Calculated properties

Formula, Space group, Case, experiment, Theory, Remark, Result
PbAs2O6, P-31m, Cl atom occupying an O lattice site, -, DD-RSH-CAM, further charges may be stable, (+/−) level relative to the valence band maximum 3.52 eV; (+/−) level's depth below the conduction band minimum 1.43 eV
Al5Bi3O12, Ia-3d, Sn atom occupying a Bi lattice site, -, HSE06, -, (+/−) level relative to the valence band maximum 2.29 eV; (+/−) level's depth below the conduction band minimum 2.07 eV
layered perovskite Sr2RuO4, I4/mmm, "As substituting for O (next to 1 Ru), 1 in 20", -, MACE-MPA-0 (machine-learned potential), -, substitution energy 4.90 eV
CaPtGe2, Immm, -, -, r2SCAN, -, net spin moment 0.00 μB per atom
PtCo4, I4/m, -, -, r2SCAN, -, volume-normalized absorption cross section of a small nanosphere in water (400–700 nm) 13 μm²/μm³; volume-normalized absorption cross section of a small nanosphere in water (700–1350 nm) 3.5 μm²/μm³
Cd3ZnO4, P-43m, electrons, -, r2SCAN with spin–orbit coupling, "The undoped crystal's own electrons and holes change the coefficient by 10 μV/K or more up to 10¹⁸ per cm³ at 600 K and up to 10¹⁹ at 900 K, and the second set's often at heavier doping and lower temperature too. Those values hang on the gap, and on giving electrons and holes the same relaxation time. r2SCAN usually makes a gap too narrow. HSE06 gives these bands a gap of 1.21 eV", thermoelectric power (TEP) at 900 K with doping of 1e+18 per cubic centimetre -99 uV/K; thermoelectric power (TEP) at 900 K with doping of 1e+19 per cubic centimetre -109 uV/K; thermoelectric power (TEP) at 900 K with doping of 1e+20 per cubic centimetre -73 uV/K
ordered ZnSe0.25Te0.5S0.25, Cm, -, -, r2SCAN, -, hole effective mass mh* harmonically averaged over directions 0.327 m₀
rock salt RbCl, -, -, "formation enthalpy = -433 kJ/mol, or -2.24 eV/atom (298 K)", MS2, -, ΔHf -2.08 eV atom⁻¹
Sc2MoZn5, I4mm, -, -, r2SCAN+rVV10, -, ΔHf -0.15 eV atom⁻¹
PtPdHf, I4mm, -, -, r2SCAN, -, average interband ε₂ between 800 and 2500 nm 25
SnTi2S4, C2/m, -, -, r2SCAN, -, CIE 1976 lightness 67; redness (a*) -1; CIELAB yellow-blue coordinate b* 14; metric chroma C*ab 14
C2H6MgO6, P21/c, -, -, r2SCAN+rVV10, -, bulk modulus B0 30 GPa
Er3TlN, Pm-3m, (100) surface, -, r2SCAN, -, γ_surf 1.20 J/m²
Ruddlesden–Popper FeSr2O3F, -, -, -, r2SCAN+U, -, bulk modulus B0 109 GPa
P63/mmc Hf(10-10) on F-43m BN(110), -, -, -, r2SCAN+rVV10, this method failed a lab check: work of separation, ideal work of separation (W_sep) 2.62 J/m²
Ca2SCl2, R-3m, -, -, HSE06, -, calculated Eg (direct) 5.43 eV